Simulation summary

NaAgBrCl in P-6m2 was studied in r2SCAN+rVV10 shifted to the HSE06 gap, where its E_onset (direct absorption, α = 1/μm) equals 3.23 eV, its calculated onset energy in excess of the band gap Eg equals 0.16 eV, its E_onset (direct absorption, α = 10/μm) equals 4.72 eV, its optical absorption coefficient for vertical transitions at a wavelength of 589 nm equals 0.00 per μm and its ideal solar cell efficiency for a 0.5 μm thick absorber with direct absorption only equals 2.4 %.

Within r2SCAN shifted to the HSE06 gap, KNaMgO₂ in C2/c, #15 is found to have an E_onset (direct absorption, α = 1/μm) of 4.35 eV, a calculated onset energy in excess of the band gap Eg of 0.13 eV, an E_onset (direct absorption, α = 10/μm) of 5.18 eV, an optical absorption coefficient for vertical transitions at a wavelength of 589 nm of 0.00 per μm and an ideal solar cell efficiency for a 0.5 μm thick absorber with direct absorption only of 0.0 %.

Cu₁₀MgO₂(PO₄)₆ in P1̄, #2 was studied in r2SCAN shifted to the HSE06 gap, where its E_onset (direct absorption, α = 1/μm) equals 3.70 eV, its calculated onset energy in excess of the band gap Eg equals 0.02 eV, its E_onset (direct absorption, α = 10/μm) equals 3.88 eV, its optical absorption coefficient for vertical transitions at a wavelength of 589 nm equals 0.00 per μm and its ideal solar cell efficiency for a 0.5 μm thick absorber with direct absorption only equals 0.6 %.

Within r2SCAN+rVV10 shifted to the HSE06 gap, K₂InSn₂Cl₇ in Imm2, #44 is found to have an E_onset (direct absorption, α = 1/μm) of 2.84 eV, a calculated onset energy in excess of the band gap Eg of 0.00 eV, an E_onset (direct absorption, α = 10/μm) of 3.35 eV, an optical absorption coefficient for vertical transitions at a wavelength of 589 nm of 0.00 per μm and an ideal solar cell efficiency for a 0.5 μm thick absorber with direct absorption only of 6.5 %.